Within r²SCAN, Bi2(SeO3)2(SeO4) (C2/c) is found to have a lattice vibrational entropy at 50 K of 52 J/(mol K), a lattice vibrational entropy at 100 K of 134 J/(mol K), a lattice vibrational entropy at 200 K of 268 J/(mol K), a lattice vibrational entropy at 298 K of 375 J/(mol K), a lattice vibrational entropy at 600 K of 598 J/(mol K) and a lattice vibrational entropy at 1000 K of 780 J/(mol K).

Within r²SCAN, Zr3N4 (Fd-3m) is found to have a lattice vibrational entropy at 50 K of 7.0 J/(mol K), a lattice vibrational entropy at 100 K of 29.4 J/(mol K), a lattice vibrational entropy at 200 K of 82.6 J/(mol K), a lattice vibrational entropy at 298 K of 130.9 J/(mol K), a lattice vibrational entropy at 600 K of 235.2 J/(mol K) and a lattice vibrational entropy at 1000 K of 320.6 J/(mol K).

Within r²SCAN, orthorhombic In1 K1 O6 Te2 (Pnma) is found to have a lattice vibrational entropy at 50 K of 28 J/(mol K), a lattice vibrational entropy at 100 K of 85 J/(mol K), a lattice vibrational entropy at 200 K of 182 J/(mol K), a lattice vibrational entropy at 298 K of 256 J/(mol K), a lattice vibrational entropy at 600 K of 409 J/(mol K) and a lattice vibrational entropy at 1000 K of 531 J/(mol K).

Within r²SCAN, hexagonal Ag1 Cu1 Ga2 O4 (P-6m2) is found to have a lattice vibrational entropy at 50 K of 13.6 J/(mol K), a lattice vibrational entropy at 100 K of 46.4 J/(mol K), a lattice vibrational entropy at 200 K of 113.6 J/(mol K), a lattice vibrational entropy at 298 K of 169.6 J/(mol K), a lattice vibrational entropy at 600 K of 290.4 J/(mol K) and a lattice vibrational entropy at 1000 K of 388.0 J/(mol K).